Computed values

With r2SCAN meta-GGA, we obtain for Y8Cu7MgO20 (yttrium copper magnesium oxide) in P1 a magnetisation of 0.025 T. With r2SCAN meta-GGA, we obtain for TiTa intermetallic in P2_1/m a magnetisation of 0.011 T and a spin polarisation at Fermi level of 4 %.